Simulation summary

Compound, Symmetry, Functional, Remark, Result
rhombohedral InRhTe₂, No. 166, MS1, -, "volume of the conventional unit cell (hexagonal axes, Z = 3) 355.2 Å³"
rhombohedral WTiS₂Se₂, No. 160, SCAN+rVV10, -, volume of the conventional unit cell (hexagonal axes) 357.5 Å³; number of formula units Z 3
LaIr3Si2, Imma, r2SCAN meta-GGA, -, volume of the conventional unit cell 399.1 Å³; number of atoms in the cell 24
NaLu2HF6, C2/m, HSE06 hybrid DFT, -, volume of the conventional unit cell (80 atoms) 1018 Å³
trigonal RbY₂BiTe₂, No. 164, r²SCAN+rVV10, -, volume of the conventional unit cell 209.4 Å³; number of formula units Z 1; volume per atom 34.90 Å³
orthorhombic PbSiO₃, No. 59, r²SCAN+rVV10, -, volume of the conventional unit cell (10 atoms) 137.9 Å³; volume per atom 13.79 Å³
tetragonal CsYO₂, No. 99, GGA-PBE, doubtful: it relaxed to a cell whose proportions differ from the given one's by over 8%, volume of the conventional unit cell 95.00 Å³; number of formula units Z 1; volume per atom 23.75 Å³
trigonal LaMoSbO₆, No. 149, CHGNet 0.3.0 (machine-learned potential), -, volume of the conventional unit cell 131.0 Å³; number of formula units Z 1
SrCa2SnS4, P4/mmm, r2SCAN meta-GGA, -, volume of the conventional unit cell (Z = 1) 197.6 Å³
orthorhombic MoIr₂Co, No. 40, r2SCAN meta-GGA, -, volume of the conventional unit cell 219.5 Å³; number of atoms in the cell 16; volume per atom 13.72 Å³
cubic KLaHfTiO₆, No. 216, MACE-MPA-0 (machine-learned potential), -, volume of the conventional unit cell 520.3 Å³; number of atoms in the cell 40
PbB2HfSe6, R-3, SCAN+rVV10, -, volume of the conventional unit cell (hexagonal axes) 741.6 Å³; number of formula units Z 3
monoclinic ZnInGaZrN₄, No. 6, PET-OMAD-S (machine-learned potential), -, volume of the conventional unit cell (Z = 1) 107.7 Å³
rhombohedral ZnAl₁₀O₁₆, No. 160, r²SCAN0, -, volume of the conventional unit cell (hexagonal axes) 737.1 Å³; number of formula units Z 3
orthorhombic ScHfNi₄Si₂, No. 38, GGA-PBEsol, -, volume of the conventional unit cell 212.1 Å³; number of atoms in the cell 16
Ag2Y2MgTe5, R3m, r²SCAN+rVV10, -, "volume of the conventional unit cell (hexagonal axes, Z = 3) 951.0 Å³"